Simulation summary

* KSr₄(BO₃)₃ [Ama2]: diffusion Monte Carlo on cohesion (with LDA's fixed nodes) DMC cohesive energy 5.98 eV per atom
* Al₂CS [I4̄2d]: diffusion Monte Carlo on cohesion (with LDA's fixed nodes) DMC cohesive energy 5.19 eV per atom
* ordered Cs₀.₄K₀.₂Li₀.₄I [C2/m]: diffusion Monte Carlo on cohesion (with LDA's fixed nodes) DMC cohesive energy 2.94 eV per atom
* RbNaS [P4/nmm]: diffusion Monte Carlo on cohesion (with LDA's fixed nodes) DMC cohesive energy 2.92 eV per atom